Simulation summary

crystal  symmetry  method  N(EF) with SOC [per eV per atom]
ThPaPu2As4  P2/m, No. 10  r2SCAN+rVV10  1.17